First-principles data

Formula  Space group  Theory  Remark  Result  experiment
BaO9Si3Ti  P-6c2  DFT-r2SCAN  -  optical permittivity ε_opt 3.13; ε_ion 7.33; refractive index 1.77; birefringence Δn 0.047; R (below Eg) 0.077; electronic polarizability αe 18.6 Å³ per formula unit  refractive index 1.76 (benitoite, at 589 nm, single listed value), size of the birefringence 0.047 (benitoite, single crystal, natural gem)
YAgSnTe3  P21/m  r2SCAN and r2SCAN+rVV10  has imaginary modes  optical permittivity ε_opt 13.3; refractive index 3.65; birefringence Δn 0.471; R (below Eg) 0.325; electronic polarizability αe 34.5 Å³ per formula unit; highest polar LO phonon frequency 188 cm⁻¹  -
IrO5Sr2  Pnma  DFT-HSE06  -  optical permittivity ε_opt 5.22; refractive index 2.29; birefringence Δn 0.093; R (below Eg) 0.153; electronic polarizability αe 15.1 Å³ per formula unit  -
Sr2PtHfO6  C2/m  DFT-r2SCAN  -  optical permittivity ε_opt 5.11; ε_ion 13.1; refractive index 2.26; birefringence Δn 0.016; R (below Eg) 0.149; electronic polarizability αe 17.9 Å³ per formula unit  -
columbite-type magnesium metavanadate  -  DFT-HSE06  -  optical permittivity ε_opt 5.10; refractive index 2.26; birefringence Δn 0.208; R (below Eg) 0.149; electronic polarizability αe 12.5 Å³ per formula unit  -
pyrite-type zinc disulfide  -  DFT-HSE06  -  optical permittivity ε_opt 6.89; refractive index 2.62; birefringence Δn 0.000; R (below Eg) 0.201; electronic polarizability αe 8.32 Å³ per formula unit  -
Sr4V2O9  P-3c1  DFT-r2SCAN  has imaginary modes  optical permittivity ε_opt 4.28; refractive index 2.07; birefringence Δn 0.028; R (below Eg) 0.121; electronic polarizability αe 26.5 Å³ per formula unit; highest polar LO phonon frequency 743 cm⁻¹  -
Ba3GaN3  P6_3/m  DFT-HSE06  -  optical permittivity ε_opt 5.83; refractive index 2.41; birefringence Δn 0.390; R (below Eg) 0.172; electronic polarizability αe 23.6 Å³ per formula unit  -
BBiO5Ti  C2/c  DFT-r2SCAN  has imaginary modes  optical permittivity ε_opt 6.08; refractive index 2.47; birefringence Δn 0.084; R (below Eg) 0.179; electronic polarizability αe 13.0 Å³ per formula unit; highest polar LO phonon frequency 953 cm⁻¹  -
CrF4In  C2/c  r2SCAN+U and PBEsol+U  -  optical permittivity ε_opt 4.23; refractive index 2.06; birefringence Δn 0.157; R (below Eg) 0.120; electronic polarizability αe 10.6 Å³ per formula unit; highest polar LO phonon frequency 616 cm⁻¹  -
gehlenite (dicalcium aluminosilicate)  -  DFT-r2SCAN  -  optical permittivity ε_opt 2.85; ε_ion 5.94; refractive index 1.69; birefringence Δn 0.023; R (below Eg) 0.066; electronic polarizability αe 13.5 Å³ per formula unit  refractive index 1.67 (gehlenite, at 589 nm, anisotropic crystal), size of the birefringence 0.011 (gehlenite, at 589 nm, approximate value)
Mn2O7Sc2  Fd-3m  PBEsol+U  -  optical permittivity ε_opt 7.86; ε_ion 18.7; refractive index 2.80; birefringence Δn 0.000; R (below Eg) 0.225; electronic polarizability αe 18.2 Å³ per formula unit  -
Ca3H2Sn  Cmcm  DFT-r2SCAN  -  optical permittivity ε_opt 11.4; ε_ion 11.6; refractive index 3.37; birefringence Δn 0.253; R (below Eg) 0.295; electronic polarizability αe 24.4 Å³ per formula unit  -
Cu2MoO4  Fd-3m  DFT-r2SCAN  -  optical permittivity ε_opt 11.2; ε_ion 3.77; refractive index 3.35; birefringence Δn 0.000; R (below Eg) 0.291; electronic polarizability αe 14.5 Å³ per formula unit  -
MgO3V  Cmcm  r2SCAN+U and HSE06  -  optical permittivity ε_opt 2.99; ε_ion 2.96; refractive index 1.73; birefringence Δn 0.147; R (below Eg) 0.071; electronic polarizability αe 6.61 Å³ per formula unit  -
F8SiZn2  C2/m  DFT-r2SCAN  -  optical permittivity ε_opt 2.25; ε_ion 6.35; refractive index 1.50; birefringence Δn 0.015; R (below Eg) 0.040; electronic polarizability αe 8.30 Å³ per formula unit  -